Calculated properties

Cu2Mg2Sr3As4 (P-3m1, No. 164) (600 K) was studied in r²SCAN, where its lattice thermal conductivity within one 100 nm grain (a) equals 1.8 W/(m K), its lattice thermal conductivity within one 100 nm grain (b) equals 1.8 W/(m K) and its lattice thermal conductivity within one 100 nm grain (c) equals 1.3 W/(m K).

Within r²SCAN, 8H perovskite Ru3Ba4NaO12 (600 K) is found to have a lattice thermal conductivity within one 100 nm grain (a) of 1.2 W/(m K), a lattice thermal conductivity within one 100 nm grain (b) of 1.2 W/(m K) and a lattice thermal conductivity within one 100 nm grain (c) of 0.86 W/(m K).

Within r²SCAN, wurtzite GaP (P63mc) (at 600 K) is found to have a lattice thermal conductivity within one 100 nm grain (a) of 15 W/(m K), a lattice thermal conductivity within one 100 nm grain (b) of 15 W/(m K) and a lattice thermal conductivity within one 100 nm grain (c) of 13 W/(m K).

Mo7La7O30 (R-3, No. 148) (600 K) was studied in r2SCAN+U, where its lattice thermal conductivity within one 100 nm grain (a) equals 1.2 W/(m K), its lattice thermal conductivity within one 100 nm grain (b) equals 1.2 W/(m K) and its lattice thermal conductivity within one 100 nm grain (c) equals 1.5 W/(m K).

Within r2SCAN+U, FeBa3SbO7 (I4mm, No. 107) (300 K) is found to have a lattice thermal conductivity within one 100 nm grain (a) of 4.7 W/(m K), a lattice thermal conductivity within one 100 nm grain (b) of 4.7 W/(m K) and a lattice thermal conductivity within one 100 nm grain (c) of 1.2 W/(m K).

Within r2SCAN+U, Ni2NbBO6 (Pnma) (at 600 K) is found to have a lattice thermal conductivity within one 100 nm grain (a) of 3.5 W/(m K), a lattice thermal conductivity within one 100 nm grain (b) of 3.3 W/(m K) and a lattice thermal conductivity within one 100 nm grain (c) of 3.8 W/(m K).

Sr4SeS3 (C2/m) (at 300 K) was studied in r2SCAN+rVV10, where its lattice thermal conductivity within one 100 nm grain (a) equals 4.5 W/(m K), its lattice thermal conductivity within one 100 nm grain (b) equals 5.0 W/(m K) and its lattice thermal conductivity within one 100 nm grain (c) equals 4.3 W/(m K).

Within r²SCAN, CaScIrO6 (P-31c) (at 600 K) is found to have a lattice thermal conductivity within one 100 nm grain (a) of 2.2 W/(m K), a lattice thermal conductivity within one 100 nm grain (b) of 2.2 W/(m K) and a lattice thermal conductivity within one 100 nm grain (c) of 1.4 W/(m K).

Within r²SCAN, BiBaSbO6 (P-31c, No. 163) (300 K) is found to have a lattice thermal conductivity within one 100 nm grain (a) of 4.3 W/(m K), a lattice thermal conductivity within one 100 nm grain (b) of 4.3 W/(m K) and a lattice thermal conductivity within one 100 nm grain (c) of 2.0 W/(m K).

Within r²SCAN, SnZrO4 (I-4m2, No. 119) (600 K) is found to have a lattice thermal conductivity within one 100 nm grain (a) of 8.3 W/(m K), a lattice thermal conductivity within one 100 nm grain (b) of 8.3 W/(m K) and a lattice thermal conductivity within one 100 nm grain (c) of 4.1 W/(m K).

UCd2O5 (C2/c, No. 15) (300 K) was studied in r²SCAN, where its lattice thermal conductivity within one 100 nm grain (a) equals 1.5 W/(m K), its lattice thermal conductivity within one 100 nm grain (b) equals 1.3 W/(m K) and its lattice thermal conductivity within one 100 nm grain (c) equals 1.1 W/(m K).

Within r²SCAN, Cu3PS4 (copper thiophosphate) (I-42m, No. 121) (300 K) is found to have a lattice thermal conductivity within one 100 nm grain (a) of 2.3 W/(m K), a lattice thermal conductivity within one 100 nm grain (b) of 2.3 W/(m K) and a lattice thermal conductivity within one 100 nm grain (c) of 2.1 W/(m K).

Within r2SCAN+U, BaV2(P2O7)2 (P-1) (at 600 K) is found to have a lattice thermal conductivity within one 100 nm grain (a) of 1.8 W/(m K), a lattice thermal conductivity within one 100 nm grain (b) of 1.7 W/(m K) and a lattice thermal conductivity within one 100 nm grain (c) of 1.7 W/(m K).

NaBaAlS3 (Pnma) (at 300 K) was studied in r²SCAN, where its lattice thermal conductivity within one 100 nm grain (a) equals 0.52 W/(m K), its lattice thermal conductivity within one 100 nm grain (b) equals 0.67 W/(m K) and its lattice thermal conductivity within one 100 nm grain (c) equals 0.54 W/(m K).

Within r²SCAN, SnGa2SrO6 (R-3, No. 148) (600 K) is found to have a lattice thermal conductivity within one 100 nm grain (a) of 3.1 W/(m K), a lattice thermal conductivity within one 100 nm grain (b) of 3.1 W/(m K) and a lattice thermal conductivity within one 100 nm grain (c) of 1.5 W/(m K).

Within r²SCAN, ilmenite-type zinc metastannate (R-3, No. 148) (600 K) is found to have a lattice thermal conductivity within one 100 nm grain (a) of 2.9 W/(m K), a lattice thermal conductivity within one 100 nm grain (b) of 2.9 W/(m K) and a lattice thermal conductivity within one 100 nm grain (c) of 2.2 W/(m K).